When GaMn₅V₆ (Immm) is calculated with DFT-r2SCAN, the Vzz at the Ga nucleus is -0.41 ×10²¹ V/m², the EFG asymmetry parameter η at the Ga site is 0.35, the magnitude of e²qQ/h at the Ga site is 1.71 MHz and the position of the highest-frequency peak in the gallium NQR spectrum is 0.871 MHz.
We ran DFT-r2SCAN on InCo₄CuSe₈ (F4̄3m) (at 300 K) and found that its force from third-order IFCs as % of that from second-order IFCs at classical thermal displacements is 15, its 100 × τ_4ph⁻¹/τ_total⁻¹ for heat-carrying modes is 5 and its wave-like tunneling share of κL in percent is 3.